Calculated properties

r²SCAN+rVV10 run on Zn2AuInTe4 (I-42m), (1 1 0) surface plane finished: surface energy = 0.38 J/m2
DFT (r2SCAN) run on Rb3MgHg2F9 (P-3m1) finished: distance to the convex hull = 4 meV per atom, atomization energy per atom = 3.48 eV atom⁻¹, calculated density = 5.69 g/cm^3, SOC-corrected formation energy = -2.622 eV atom⁻¹